Q: What does DFT (r2SCAN) give for Ca2 Pt9 Y1 (space group R-3m)?
A: The states at the Fermi level is 0.57 per eV per atom.